First-principles data

compound  symmetry  system  functional  remark  result
Rb4CdZnSn2  #12  cadmium-site indium (In_Cd), 16.7% In doping  r2SCAN+rVV10  -  calculated maximum bandgap in the neighbourhood of the Fermi energy 0.305 eV; calculated HOMO-LUMO energy gap ΔEHL 0.000 eV
VMo3N4  #187  shear strain of +1.2% between the [0001] and [1-100] directions  DFT-r2SCAN  -  electron-phonon coupling constant λ 0.960; electronic mean free path at T = 300 K 3.409 nm
CsOH·3H2O  P21/c  interstitial Li, in the growth that favours it most  r2SCAN+rVV10 with HSE06 band edges  further charges may be stable  formation energy (EF = Eg/2) 0.80 eV
Rb3Ag2AuCl6  C2/m  -  BEEF-vdW  -  cell volume per atom 44.1 Å^3/atom
YAuBi2  #123  neutral gold-on-bismuth antisite defect (Au_Bi), supercell of 32 atoms  r2SCAN+rVV10  -  average DOS within approximately ±0.4 eV of the Fermi level 0.422 states/eV per atom
C25H35NO4  P1  -  DFT-HSE06  -  calculated Eg^dir 4.54 eV; calculated band gap including spin-orbit coupling 4.54 eV
RhSi  Pnma  -  DFT-r2SCAN  -  S11 at 0 K 2.87 1/TPa; S33 at 0 K 4.33 1/TPa; S13 at 0 K -0.58 1/TPa
Mg2In2Se5  #160  -  r2SCAN+rVV10  -  energy of exfoliation 36.2 meV/Å^2; exfoliation energy without dispersion correction 22.0 meV/Å^2
MgMn2O4  #8  (11-1) face, half a layer of Mg termination above Mn2O4, from the bulk band edges  DFT-HSE06  -  surface ionization potential (IP) 5.52 eV
Sr2YMn2FeO9  #14  -  r2SCAN+U  -  bulk modulus B0 182 GPa
Ba4CaTe5  R-3m  -  r2SCAN+rVV10  -  E_hull 18 meV/atom; atomisation energy per atom 4.42 eV per atom; density 5.00 g/cm^3; formation energy per atom including spin-orbit coupling -2.051 eV per atom
Ba2Sr5CaRh  #107  -  DFT-r2SCAN  -  Ca quadrupolar coupling constant CQ (absolute value) 1.74 MHz; highest Ca NQR frequency 0.374 MHz; EFG Vzz (Rh) 0.36 ×10²¹ V/m²; (Vxx − Vyy)/Vzz at the Rh site 0.00
Ba4Bi2O  I4mm  holes  r2SCAN with spin–orbit coupling  The undoped crystal's own electrons and holes change the coefficient by 10 μV/K or more up to 10¹⁸ per cm³ at 600 K and up to 10¹⁹ at 900 K, and the second set's often at heavier doping and lower temperature too. Those values hang on the gap, and on giving electrons and holes the same relaxation time. r2SCAN usually makes a gap too narrow. HSE06 gives these bands a gap of 0.49 eV  Seebeck coefficient at 300 K and a carrier concentration of 1e+18 cm⁻³ 326 uV/K; Seebeck coefficient at 300 K and a carrier concentration of 1e+19 cm⁻³ 152 uV/K; Seebeck coefficient at 300 K and a carrier concentration of 1e+20 cm⁻³ 41 uV/K
CaLaFeSbO6  #1  -  r2SCAN+U  -  E_hull 21 meV/atom; density 5.94 g/cm^3; formation energy per atom including spin-orbit coupling -2.617 eV per atom
Ru5Ag3  #38  -  DFT-HSE06  -  E_form 0.63 eV per atom
Al28.57Mg14.29O57.14 glass (at.%)  -  hydrogen interstitial (H_i), site-averaged, electron reservoir at the VBM and atomic reservoir of H2 molecules  DFT-HSE06  this method failed its lab check; a learned potential made the glass  formation energy in charge state +1 -3.25 eV; formation energy in charge state 0 1.88 eV; formation energy in charge state -1 4.36 eV
Bi2MgSe4  #166  valence-band holes  HSE06 with spin–orbit coupling  -  Seebeck coefficient at 600 K and a carrier concentration of 1e+18 cm⁻³ 456 uV/K; Seebeck coefficient at 600 K and a carrier concentration of 1e+19 cm⁻³ 284 uV/K; Seebeck coefficient at 600 K and a carrier concentration of 1e+20 cm⁻³ 127 uV/K
Rb2NaBiBr6  #14  -  r2SCAN shifted to the HSE06 gap with spin–orbit coupling  -  direct absorption edge (α = 1 μm⁻¹) 3.21 eV; calculated optical absorption onset relative to Eg 0.01 eV; direct absorption edge (α = 10 μm⁻¹) 3.32 eV; α_dir(589 nm) 0.00 per μm; ideal PCE at 0.5 μm absorber thickness (direct transitions only) 2.7 %
thortveitite-type Sc2Ge2O7  C2/m  -  LAK  -  E_form -2.86 eV per atom
LaTiBiO6  #149  -  DFT-PBEsol  -  lowest optical-branch frequency at the BZ center (negative for an imaginary mode) 71.53 cm^-1
V2NiRh5  I4/mmm  -  DFT-r2SCAN  -  EFG Vzz (V) 1.40 ×10²¹ V/m²; (Vxx − Vyy)/Vzz at the V site 0.36; V quadrupolar coupling constant CQ (absolute value) 1.76 MHz; highest V NQR frequency 0.372 MHz; EFG Vzz (Ni) 0.20 ×10²¹ V/m²; (Vxx − Vyy)/Vzz at the Ni site 0.00
Ag(001) on MgF2(100) (rutile structure)  -  -  r2SCAN+rVV10  this method failed a lab check: a work of adhesion's change between two substrates  work of separation W_sep 0.34 J m-2; work of adhesion (limited to the metal's work of cohesion) 0.34 J m-2; contact angle θ 138 deg
CuNi2Te3  #11  -  r2SCAN+rVV10  -  electron occupation of the 5p subshell per tellurium atom 4.3; occupied Te 5p band center relative to the Fermi level -3.57 eV
GdCrO3  Pnma  -  r2SCAN+U  -  E_form -3.17 eV per atom